1. Bi2Ge3O9 (P63/m): DFT (r2SCAN) average linear thermal expansion coefficient at 300 K 4.5 ppm/°C, mean CLTE, 300 K to 1000 K 5.5 ppm/°C, coefficient of thermal expansion at 300 K in the full quasiharmonic approximation 4.6 ppm/°C, Gruneisen constant at 300 K 0.31, rate of pressure rise with temperature at constant volume at 300 K 0.65 MPa/K, volumetric expansion from zero-point vibrations relative to the static lattice 0.48 % of volume
2. TiNiSi-type MnCoGe: DFT (r2SCAN) average linear thermal expansion coefficient at 300 K 12.4 ppm/°C, mean CLTE, 300 K to 1000 K 13.5 ppm/°C, coefficient of thermal expansion at 300 K in the full quasiharmonic approximation 13.4 ppm/°C, electronic part of the thermal expansion 0.3 ppm/°C, Gruneisen constant at 300 K 1.70, rate of pressure rise with temperature at constant volume at 300 K 5.0 MPa/K
3. Cu2In2O5 (Pna21): DFT (r2SCAN) average linear thermal expansion coefficient at 300 K 5.8 ppm/°C, mean CLTE, 300 K to 1000 K 7.1 ppm/°C, coefficient of thermal expansion at 300 K in the full quasiharmonic approximation 5.9 ppm/°C, Gruneisen constant at 300 K 0.89, rate of pressure rise with temperature at constant volume at 300 K 2.5 MPa/K, volumetric expansion from zero-point vibrations relative to the static lattice 0.65 % of volume
4. SrAlSi (P-6m2): DFT (r2SCAN) average linear thermal expansion coefficient at 300 K 13.8 ppm/°C, coefficient of thermal expansion at 300 K in the full quasiharmonic approximation 14.9 ppm/°C, electronic part of the thermal expansion 0.1 ppm/°C, Gruneisen constant at 300 K 1.40, rate of pressure rise with temperature at constant volume at 300 K 2.1 MPa/K, volumetric expansion from zero-point vibrations relative to the static lattice 0.57 % of volume